{"formula": "cubic Eu₃TlO", "sg": "Pm3̄m", "xc": "DFT (r2SCAN)", "unit cell volume [Å³]": 127.8, "number of formula units Z": 1}
{"formula": "tetragonal Ni₂Ga₂Sn", "sg": "P4̄c2", "xc": "DFT (PBE)", "cell volume V [Å³]": 323.4, "number of atoms in the cell": 20, "volume per atom [Å³]": 16.17}
{"formula": "Na4Al3Ge3O12(NO2)", "sg": "Cc", "xc": "DFT (r2SCAN)", "unit cell volume [Å³]": 1500, "number of atoms in the cell": 100, "volume per atom [Å³]": 15.00}
{"formula": "orthorhombic Fr₂P₂S₆", "sg": "Immm", "xc": "r²SCAN+rVV10", "unit cell volume (Z = 2) [Å³]": 620.2}